Computed values

| Crystal | Symmetry | Case | Theory | Remark | Result |
|---|---|---|---|---|---|
| AlZn3Sr2Si4 | P-4m2 | - | DFT (r2SCAN) | - | cell volume per atom 19.4 Å³ per atom |
| AlGa2Sb3 | P31m | bismuth at the antimony position (Bi_Sb) (next to 4 Ga), substitution level 1/18 | TASK | - | calculated largest spacing between adjacent energy levels near the Fermi level 0.770 eV; calculated occupied-unoccupied gap 0.770 eV |
| LaCaNaF6 | P3 | - | DFT (r2SCAN) | - | m*_DOS (electrons) 30 m_0; effective density of states for electrons at T = 300 K 4.2e+21 per cm³; CB1–CB2 separation 0.13 eV; effective mass of a hole (m*h) 8.3 m_0; hole DOS effective mass 28 m_0; effective valence band density of states (300 K) 3.8e+21 per cm³ |
| AlInScN3 | P-3m1 | - | DFT (r2SCAN) | - | frequency of the lowest Γ-point optical mode (negative values denote imaginary frequencies) 86.22 cm^-1; lattice thermal conductivity at 300 K, averaged over x, y and z 8.132 W m⁻¹ K⁻¹; κ_lat ⊥ c at 300 K 8.970 W m⁻¹ K⁻¹; mean κ_lat of the monoisotopic crystal at T = 300 K 8.137 W m⁻¹ K⁻¹ |
| GdCuO2 | P63/mmc | (10-11) surface, ending in half a plane of Gd over O | DFT (r2SCAN) | - | sphere-integrated magnetisation of the outermost gadolinium atoms 6.72 μ_B |
| BaTmCuFeO5 | P4mm | - | r2SCAN+U | 4f moments left out | maximum local moment m_max 3.72 μ_B; saturation magnetization 0.00 T; ferromagnetic stabilization energy relative to the lowest competing magnetic order -122 meV per magnetic atom |
| Pt2Ni2Fe | P4/m | (100) slab | DFT (r2SCAN) | - | work function 4.63 eV |
| Zr8Sc | - | (10-10)-cut slab, ~7 Å thick ({11-20} of the parent hexagonal lattice), outermost Zr replaced by Hf | hybrid DFT (HSE06) | - | calculated E_gap 0.00 eV |
| MnBaH2Cl8 | C2/m | - | r2SCAN+U+rVV10 | - | electric field gradient Vzz at Ba -17.3 ×10²¹ V/m²; Ba quadrupolar asymmetry parameter ηQ 0.57; magnitude of e²qQ/h at the Ba site 98.5 MHz; highest-frequency Ba NQR line 51.9 MHz; electric field gradient Vzz at Mn -1.77 ×10²¹ V/m²; Mn quadrupolar asymmetry parameter ηQ 0.43 |
| Ga2AlInP2Sb2 | P1 | - | DFT (r2SCAN) | - | bulk modulus 65 GPa |
| BaBiSb | Cmcm | - | r2SCAN+rVV10 | - | first-neighbor distance r(Sb–Sb) 2.92 Å; first-neighbor distance r(Bi–Bi) 3.37 Å; shortest Ba–Sb distance 3.52 Å |
| titanite-type MnSi2O5 | - | - | r2SCAN+U | - | Néel temperature 6.6 K; T_ord (mean field) 11 K; asymptotic Curie temperature -13 K; magnon bandwidth 1.1 meV; spin-wave velocity vsw (maximum) 0.50 km s⁻¹; minimum magnon velocity v_min 0.31 km s⁻¹ |